Co4Al3Si (P4/mmm), at 2.5 GPa by LDA => magnetic moment 0.08 μB/atom
TlCaYCl$_{6}$ (P-31c) by r2SCAN+rVV10 => energy above hull 33 meV/atom, cohesive energy 4.26 eV/atom, density 3.24 g/cm³, formation energy with spin-orbit coupling -2.379 eV/atom
YScN2 (R-3m) by PBEsol => volume 12.7 Å³/atom
Zn$_{10}$Ti$_{19}$O$_{48}$ (P1) by r²SCAN => electron self-trapping energy 0.48 eV, depth of the self-trapped electron's level 1.20 eV, depth of the level of an electron self-trapped on Ti 1.20 eV
Sc$_{3}$RuZn$_{8}$ (R3m) by r²SCAN => nearest neighbours (Zn–Zn) 2.49 Å, nearest neighbours (Sc–Ru) 2.74 Å, nearest neighbours (Sc–Zn) 2.86 Å
Y$_{3}$CrPd$_{12}$ (P4/mmm) by r²SCAN => largest spin moment within a sphere 3.46 μB
alpha-Si$_{3}$N$_{4}$, rhodium at the silicon position, 6c (0.08, 0.51, 0) by DD-RSH-CAM => transition level above valence band (+1/0) 1.94 eV, transition level below conduction band (+1/0) 5.36 eV, transition level above valence band (0/-1) 2.99 eV, transition level below conduction band (0/-1) 4.30 eV, transition level above valence band (-1/-2) 4.62 eV, transition level below conduction band (-1/-2) 2.67 eV
V$_{2}$MoO$_{8}$ (Cmm2) by r2SCAN+rVV10 => density 3.82 g/cm³, energy above competing phases 44 meV/atom, cohesive energy 5.82 eV/atom